* Pb2Se3 (R-3c), +1% biaxial strain in the (0001) plane: rev-vdW-DF2 volume 31 A^3/atom
* Pt4PbGe6P6 (R-3, No. 148): PBEsol volume 17 A^3/atom
* Ag8SF6 (R-3, No. 148): PET-MAD-S 1.6 (machine-learned potential) volume 16 A^3/atom
* FeCoPd2Ni5 (Cm, No. 8): HSE06 volume 13 A^3/atom